Calculated properties

NiCuGaAl (space group F-43m)
functional: PBEsol
unit cell volume (Z = 4): 196.3 Å³
volume per atom: 12.27 Å³

YZn3GaBi4 (space group P3m1)
functional: r²SCAN+rVV10
volume of the unit cell (Z = 1): 257.0 Å³

CuAl2-type FeGe2
functional: MACE-MPA-0 (machine-learned potential)
unit cell volume (Z = 4): 175.7 Å³

SbS3F5 (space group C2)
functional: r²SCAN
cell volume (18 atoms): 373.1 Å³

NiGe (space group Pm-3m)
functional: PBEsol
volume of the unit cell: 25.15 Å³
number of atoms in the cell: 2

Ba2Ir2RhAuB4 (space group C222)
functional: PBEsol
unit cell volume: 344.7 Å³
number of formula units Z: 2

ThCo2 (space group P4_2/mmc)
functional: r²SCAN
volume of the unit cell: 222.1 Å³
number of atoms in the cell: 12

AgCdAs (space group F-43m)
functional: r²SCAN
volume of the unit cell: 264.1 Å³
number of atoms in the cell: 12

BeZnGa4SnGeP8 (space group P-42_1m)
functional: r²SCAN
volume of the conventional unit cell: 641.9 Å³
number of atoms in the cell: 32

GeGaAsS (space group P3m1)
functional: rev-vdW-DF2
cell volume V (Z = 1): 92.84 Å³
volume per atom: 23.21 Å³

Ga5AlP5As (space group Cm)
functional: GFN1-xTB (tight binding)
cell volume: 567.5 Å³
number of formula units Z: 2

Pb3YTe4 (space group Cmmm)
functional: HSE06
conventional cell volume: 543.8 Å³
number of atoms in the cell: 16
volume per atom: 33.98 Å³

P2S3 (space group P2_1/c)
functional: r²SCAN+rVV10
unit cell volume: 452.6 Å³
number of atoms in the cell: 20

CsY3Zn4Te2 (space group P6_3/mmc)
functional: r²SCAN
conventional cell volume (Z = 2): 553.6 Å³

Hf3S (space group R-3c)
functional: rev-vdW-DF2
unit cell volume (hexagonal axes, 24 atoms): 494.0 Å³

Ti2VSi2Ge (space group Cmmm)
functional: HSE06
conventional cell volume (12 atoms): 171.0 Å³

Y2FeNiGe4 (space group Amm2)
functional: PBEsol
unit cell volume (16 atoms): 277.6 Å³
volume per atom: 17.35 Å³

Pd2AuCu2 (space group C2/m)
functional: PET-MAD-S 1.6 (machine-learned potential)
cell volume V (Z = 2): 142.0 Å³

Li3Al2 (space group R-3m)
functional: r²SCAN
cell volume (hexagonal axes): 242.7 Å³
number of formula units Z: 3

Li3ClI2 (space group Imm2)
functional: PBEsol
conventional cell volume: 329.0 Å³
number of formula units Z: 2
volume per atom: 27.42 Å³

ordered GaP0.2As0.8 (space group R3m)
functional: GFN1-xTB (tight binding)
conventional cell volume (hexagonal axes): 711.2 Å³
number of atoms in the cell: 30

Ca2LaNbO6 (space group C2/m)
functional: HSE06
cell volume V (20 atoms): 284.5 Å³

WRuRhPt (space group Pmmm)
functional: SOGGA
unit cell volume (4 atoms): 56.39 Å³

ordered Na0.25Li0.75NO3 (space group R32)
functional: r²SCAN
unit cell volume (hexagonal axes): 617.4 Å³
number of atoms in the cell: 60
volume per atom: 10.29 Å³

MnCrO2(OH)2 (space group Cc)
functional: PBE+U
unit-cell volume: 267.8 Å³
number of formula units Z: 4
volume per atom: 8.370 Å³

PdPtGe2 (space group Pmc2_1)
functional: r²SCAN
unit cell volume (8 atoms): 130.4 Å³

Am2GeMoO8 (space group I-4)
functional: r²SCAN
conventional cell volume (24 atoms): 306.2 Å³

ScCu2Zn (space group Fm-3m)
functional: optB88-vdW
cell volume: 236.6 Å³
number of formula units Z: 4
volume per atom: 14.79 Å³

KCd2AlS4 (space group I-42m)
functional: PET-OMat-S+D3(BJ) (machine-learned potential)
cell volume V (16 atoms): 379.9 Å³

In5P4As (space group I-4m2)
functional: GFN1-xTB (tight binding)
unit-cell volume: 537.6 Å³
number of formula units Z: 2

ZrTiO4 (space group Pmn21)
functional: PBEsol
conventional cell volume (12 atoms): 224.8 Å³

GeSi5N8 (space group Pm)
functional: PET-MAD-S 1.6 (machine-learned potential)
unit cell volume: 149.8 Å³
number of formula units Z: 1
volume per atom: 10.70 Å³